{"formula": "Sr₂CdBiAs", "sg": "Cmc2₁, no. 36", "xc": "self-consistent phonons (a learned potential corrected by r²SCAN+rVV10, on DFT's structure as the potential relaxed it when warm)", "lowest temperature of dynamical stability from SCPH with an r2SCAN-corrected MLIP [K]": 0.0, "σ^A (300 K, SCPH, r2SCAN-corrected MLIP, no zero-point motion)": 0.23, "static ω of the softest cell-doubling phonon (T = 300 K, SCPH, r²SCAN-corrected ML potential) [cm⁻¹]": 21, "static frequency of the lowest Γ-point optical phonon at 300 K from SCPH with an r2SCAN-corrected potential [cm⁻¹]": 45, "lowest optical ω_static(Γ), if polar (SCPH, 300 K, r2SCAN-corrected MLP) [cm⁻¹]": 45, "static frequency of the softest supercell mode at 300 K from SCPH with an r2SCAN-corrected MLIP [cm⁻¹]": 14}